Sr2FeO3Br (P4/nmm) by r2SCAN+U+rVV10 → unit cell volume 233.9 Å³, number of atoms in the cell 14
Ti4RuFe3 (P4/mmm) by SevenNet-0 (machine-learned potential) → unit cell volume 106.5 Å³, number of atoms in the cell 8